Computed values

Compound; Symmetry; Theory; Remark; Total spin moment [μB/formula unit]
hexagonal CsNbI3; P6_3/mmc; GGA-PBE; -; 2.0
orthorhombic CaPbCu2SnTe4; F222; r2SCAN+rVV10; -; 0.00
triclinic SrCo2ThO6; P1; r2SCANh; -; 0.00
PbFeCr4O8; I-4m2; r2SCAN meta-GGA; another spin order may be lower; 4.00
orthorhombic LiCuMnCl4; Imma; r2SCAN+U+rVV10; -; 0.00
monoclinic UVO5F; C2/m; r2SCAN meta-GGA; -; 0.00
Ga2SeS; P63mc; r2SCAN+rVV10; -; 0.00
Na2TiF6; P-31m; r2SCAN meta-GGA; -; 0.00
rhombohedral Sr2OsIr3; R-3m; r2SCAN meta-GGA; the magnetic order is undecided; 0.00
Pt2NiAl; I4/mmm; r2SCAN meta-GGA; -; 0.00
orthorhombic FeCoPdNi; Pmmm; GGA-PBEsol; another spin order may be lower; 5.51
Li2HfO3; C2/m; r2SCAN meta-GGA; -; 0.00
monoclinic LiCrO2; C2/m; HSE06 hybrid DFT; -; 0.00
monoclinic Hf4VS8Se2; Cm; HISS; another spin order may be lower; 1.00
tetragonal LiSmMnO4; I4mm; r2SCAN meta-GGA; 4f moments left out; 0.00
Li2VF5; C2/c; r2SCAN+U; -; 0.00